r2SCAN+U+rVV10 run on CsPbCrCl6 (P312) finished: electron eff. mass (ab plane) = 22 m₀, effective electron mass in the c direction = 20 m₀
PET-MAD-S 1.6 (machine-learned potential) run on cubic SrPbF6 (Fm-3m) (remark: without LO-TO splitting) finished: top zone-centre optical mode = 574 1/cm
HSE06+SOC run on chalcopyrite CuAlTe2, free carriers (electrons) finished: absolute Seebeck coefficient S(T = 300 K) at doping level N = 1e+18 cm⁻³ = -525 uV/K, absolute Seebeck coefficient S(T = 300 K) at doping level N = 1e+19 cm⁻³ = -332 uV/K, absolute Seebeck coefficient S(T = 300 K) at doping level N = 1e+20 cm⁻³ = -171 uV/K, absolute Seebeck coefficient S(T = 300 K) at doping level N = 1e+21 cm⁻³ = -65 uV/K
r2SCAN run on triclinic Li3ZnNb4O12 (P1) finished: 3d orbital population per Zn atom (occupied states) = 9.9, Zn 3d-band center vs. EF (occupied states) = -7.87 eV, 4d orbital population per Nb atom (occupied states) = 2.6, Nb 4d-band center vs. EF (occupied states) = -6.85 eV, 2p orbital population per O atom (occupied states) = 5.0, O 2p-band center vs. EF (occupied states) = -5.72 eV